hexagonal BaO3Ti in P63/mmc by PBE -> density 5.148 g/cm³, mean distance to the nearest neighbour 2.167 Å, lattice constant a 5.841 Å, lattice constant c 5.092 Å, mean distance from the Ti site to its 6 nearest neighbours 1.977 Å; vs expt.: BaO3Ti (tetragonal, P4mm): density 6.01 g/cm³ (single crystal)
tetragonal InPbTi8 in P4/m by r2SCAN -> density 6.43 g/cm³, cohesive energy 4.39 eV/atom, states at Fermi level 0.55 per eV per atom
orthorhombic F4MgSr in Cmc21 by r2SCAN -> density 3.94 g/cm³, energy above competing phases 18 meV/atom, cohesive energy 5.18 eV/atom; vs expt.: F4MgSr (Cmcm): density 3.9 g/cm³ (X-ray density, X-ray powder diffraction)
trigonal Mn3O6Sr in P-31m by r2SCAN -> density 4.55 g/cm³, energy above competing phases 111 meV/atom, cohesive energy 5.11 eV/atom
monoclinic O4ReTl in C2/m by r²SCAN+rVV10 -> density 7.36 g/cm³, cohesive energy 5.27 eV/atom; vs expt.: O4ReTl (phase not stated): density 6.89 g/cm³
triclinic B2NaS6Tl in P1 by r²SCAN+rVV10 -> density 3.51 g/cm³, energy above competing phases 18 meV/atom, cohesive energy 4.04 eV/atom
monoclinic N6TaU2W in C2/m by r2SCAN -> density 12.97 g/cm³, cohesive energy 6.84 eV/atom, states at Fermi level 0.29 per eV per atom
monoclinic BaFSbSr in P21/c, NM calculation by r²SCAN+rVV10 -> density 4.72 g/cm³, cohesive energy 4.38 eV/atom
Np2Se4S in P42/nmc by r²SCAN+rVV10 -> density 8.67 g/cm³, energy above competing phases -5 meV/atom, cohesive energy 4.86 eV/atom, states at Fermi level 0.75 per eV per atom
monoclinic FH2InO2 in Cc by r²SCAN+rVV10 -> density 4.73 g/cm³, cohesive energy 4.02 eV/atom
monoclinic Ba2Co2O5 in Cm by r²SCAN+U -> density 5.83 g/cm³
trigonal H8Mg2RuSr in P-3m1 by r2SCAN -> density 3.33 g/cm³, energy above competing phases -19 meV/atom, cohesive energy 3.02 eV/atom
orthorhombic Mn2Si3Y3 in Cmcm by r2SCAN -> density 4.83 g/cm³, cohesive energy 4.84 eV/atom, states at Fermi level 0.59 per eV per atom
cubic Cu2HgZr in Fm-3m by r2SCAN -> density 10.89 g/cm³, cohesive energy 3.64 eV/atom, states at Fermi level 0.34 per eV per atom
monoclinic BeF6RbY in P21/m by r2SCAN -> density 4.00 g/cm³, energy above competing phases -20 meV/atom, cohesive energy 5.44 eV/atom
tetragonal AlNaTe2 in I4/mcm by r2SCAN -> density 4.31 g/cm³, energy above competing phases 12 meV/atom, cohesive energy 3.13 eV/atom
triclinic BBe2F3H4 in P-1 by r²SCAN+rVV10 -> density 1.56 g/cm³, energy above competing phases 38 meV/atom, cohesive energy 4.23 eV/atom
tetragonal IrMgRuSb in P4/nmm by r2SCAN -> density 11.75 g/cm³, cohesive energy 4.67 eV/atom, states at Fermi level 0.38 per eV per atom
tetragonal H7YZr2 in I41md by r2SCAN -> density 4.98 g/cm³, cohesive energy 3.74 eV/atom, states at Fermi level 0.094 per eV per atom
rhombohedral B2MnO6Si in R-3 by r²SCAN+U -> density 3.84 g/cm³
tetragonal Co4FeGa2W in I41/amd by r2SCAN -> density 10.59 g/cm³, energy above competing phases 21 meV/atom, cohesive energy 4.80 eV/atom, states at Fermi level 0.36 per eV per atom
ZrZnAl in Imma by r2SCAN -> density 5.97 g/cm³, energy above competing phases -5 meV/atom, cohesive energy 4.10 eV/atom, states at Fermi level 0.48 per eV per atom
rhombohedral NbO3Rb in R3m by r²SCAN+rVV10 -> density 5.57 g/cm³, cohesive energy 5.99 eV/atom
Ag3SI in R3 by r²SCAN+rVV10 -> density 6.97 g/cm³, energy above competing phases 21 meV/atom, cohesive energy 2.96 eV/atom; vs expt.: Ag3SI (β, Pm-3m): density 6.86 g/cm³ (single crystal, measured density)